With r2SCAN+U+rVV10, we obtain for Rb3CuCd2Cl9 in C2/m an electric field gradient V_zz at Cu of -17.0 ×10²¹ V/m², an EFG asymmetry parameter η at the Cu site of 0.01, a magnitude of C_Q(Cu) of 90.5 MHz, a highest Cu NQR frequency of 45.2 MHz, an electric field gradient V_zz at Cd of -5.08 ×10²¹ V/m² and an EFG asymmetry parameter η at the Cd site of 0.17. With r²SCAN, we obtain for the BiGaPt₂Ti₂ (112) surface in I4̄2d (terminated by a half-occupied layer of Ti over GaBi, from the bulk band edges) a CBM depth below vacuum of 3.25 eV. With r²SCAN, we obtain for MnRhZn6 in P-6m2 a ΔH_f of -0.22 eV atom⁻¹. Calculations on LiCeTiO4 in P4/nmm with r2SCAN+U yield a ΔE_hull of 30 meV per atom and a calculated density of 5.05 g/cm3.